Cu2MgSnTe4 in #82, vacancy on the Cu sublattice, 2c position, (x, y, z) = (0, 0.5, 0.25); DD-RSH-CAM; trap level E_t − E_v (0/−): 0.05 eV; trap depth E_c − E_t (0/−): 0.85 eV